{"formula": "CuGaSnSe4", "sg": "I-4", "case": "electrons", "xc": "r²SCAN + spin-orbit coupling", "remark": "The undoped crystal's own electrons and holes change the coefficient by 10 μV/K or more up to 10¹⁸ per cm³ at 900 K, and the second set's often at heavier doping and lower temperature too. Those values hang on the gap, and on giving electrons and holes the same relaxation time. r2SCAN usually makes a gap too narrow. HSE06 gives these bands a gap of 1.31 eV", "(S²σ/τ)_max at room temperature subject to abs(S) ≥ 100 μV/K [×10¹⁰ W/(m K² s)]": 1.4, "(S²σ/τ)_max at T = 600 K subject to abs(S) ≥ 100 μV/K [×10¹⁰ W/(m K² s)]": 16}
{"formula": "clinobarylite (BaBe2Si2O7)", "case": "CB electrons", "xc": "HSE06 + spin-orbit coupling", "(PF/τ)_max (300 K) [×10¹⁰ W/(m K² s)]": 2.7, "(PF/τ)_max (600 K) [×10¹⁰ W/(m K² s)]": 7.6, "(PF/τ)_max (900 K) [×10¹⁰ W/(m K² s)]": 14}
{"formula": "RbCa2Ta3O10", "sg": "P4/mmm", "case": "electrons", "xc": "HSE06 + spin-orbit coupling", "(S²σ/τ)_max at T = 600 K subject to abs(S) ≥ 100 μV/K [×10¹⁰ W/(m K² s)]": 7.8, "(S²σ/τ)_max at T = 900 K subject to abs(S) ≥ 100 μV/K [×10¹⁰ W/(m K² s)]": 13}
{"formula": "AgCuCdSnSe4", "sg": "I-4, #82", "case": "CB electrons", "xc": "r²SCAN + spin-orbit coupling", "remark": "The undoped crystal's own electrons and holes change the coefficient by 10 μV/K or more up to 10¹⁸ per cm³ at 300 K, up to 10¹⁹ at 600 K and up to 10¹⁹ at 900 K, and the second set's often at heavier doping and lower temperature too. Those values hang on the gap, and on giving electrons and holes the same relaxation time. r2SCAN usually makes a gap too narrow. HSE06 gives these bands a gap of 0.56 eV", "(PF/τ)_max (300 K) [×10¹⁰ W/(m K² s)]": 1.4, "(PF/τ)_max (600 K) [×10¹⁰ W/(m K² s)]": 7.0, "(PF/τ)_max (900 K) [×10¹⁰ W/(m K² s)]": 16}
{"formula": "ZnGa2SiAs4", "sg": "I-42m, #121", "case": "CB electrons", "xc": "r²SCAN + spin-orbit coupling", "(PF/τ)_max (300 K) [×10¹⁰ W/(m K² s)]": 17, "(PF/τ)_max (600 K) [×10¹⁰ W/(m K² s)]": 56, "(PF/τ)_max (900 K) [×10¹⁰ W/(m K² s)]": 100}
{"formula": "NaCa2Si3O8(OH)", "sg": "P-1", "case": "holes", "xc": "r²SCAN + spin-orbit coupling", "remark": "The holes are so heavy that they may hop rather than move in bands, which the calculation assumes", "(PF/τ)_max (300 K) [×10¹⁰ W/(m K² s)]": 2.9, "(PF/τ)_max (600 K) [×10¹⁰ W/(m K² s)]": 3.5, "(PF/τ)_max (900 K) [×10¹⁰ W/(m K² s)]": 3.8}
{"formula": "CaGe4O9", "sg": "C2, #5", "case": "CB electrons", "xc": "HSE06 + spin-orbit coupling", "(PF/τ)_max (300 K) [×10¹⁰ W/(m K² s)]": 2.5, "(PF/τ)_max (600 K) [×10¹⁰ W/(m K² s)]": 6.9, "(PF/τ)_max (900 K) [×10¹⁰ W/(m K² s)]": 13}
{"formula": "SrAg2Te2", "sg": "P-3m1, #164", "case": "CB electrons", "xc": "HSE06 + spin-orbit coupling", "(PF/τ)_max (300 K) [×10¹⁰ W/(m K² s)]": 1.5, "(PF/τ)_max (600 K) [×10¹⁰ W/(m K² s)]": 3.9, "(PF/τ)_max (900 K) [×10¹⁰ W/(m K² s)]": 10}
{"formula": "MgB7", "sg": "Imma", "case": "holes", "xc": "HSE06 + spin-orbit coupling", "(PF/τ)_max (300 K) [×10¹⁰ W/(m K² s)]": 20, "(PF/τ)_max (600 K) [×10¹⁰ W/(m K² s)]": 37, "(PF/τ)_max (900 K) [×10¹⁰ W/(m K² s)]": 51}
{"formula": "Bi4MgO8", "sg": "P-1", "case": "electrons", "xc": "HSE06 + spin-orbit coupling", "(PF/τ)_max (300 K) [×10¹⁰ W/(m K² s)]": 8.7, "(PF/τ)_max (600 K) [×10¹⁰ W/(m K² s)]": 19, "(PF/τ)_max (900 K) [×10¹⁰ W/(m K² s)]": 29}
{"formula": "stannite Ag2CdSnS4", "case": "CB electrons", "xc": "r²SCAN + spin-orbit coupling", "remark": "The undoped crystal's own electrons and holes change the coefficient by 10 μV/K or more up to 10¹⁸ per cm³ at 900 K, and the second set's often at heavier doping and lower temperature too. Those values hang on the gap, and on giving electrons and holes the same relaxation time. r2SCAN usually makes a gap too narrow. HSE06 gives these bands a gap of 1.31 eV", "(PF/τ)_max (300 K) [×10¹⁰ W/(m K² s)]": 1.4, "(PF/τ)_max (600 K) [×10¹⁰ W/(m K² s)]": 3.8, "(PF/τ)_max (900 K) [×10¹⁰ W/(m K² s)]": 7.0}
{"formula": "HgAsP", "sg": "P3m1, #156", "case": "CB electrons", "xc": "HSE06 + spin-orbit coupling", "(PF/τ)_max (300 K) [×10¹⁰ W/(m K² s)]": 13, "(PF/τ)_max (600 K) [×10¹⁰ W/(m K² s)]": 49, "(PF/τ)_max (900 K) [×10¹⁰ W/(m K² s)]": 97}